[PET-MAD-S 1.6 (machine-learned potential)] Ag3HfF7 [R3m, rhombohedral] (remark: without LO-TO splitting): top zone-centre optical mode = 557 cm-1
[HSE06] SrCaPd2O6 [Amm2, orthorhombic] (remark: without LO-TO splitting): top zone-centre optical mode = 668 cm-1
[SevenNet-0 (machine-learned potential)] Hf2Mn3Ge [P6_3/mmc, hexagonal] (remark: without LO-TO splitting): top zone-centre optical mode = 290 cm-1
[PBEsol] CsBrF2 [R-3m, rhombohedral] (remark: without LO-TO splitting): top zone-centre optical mode = 449 cm-1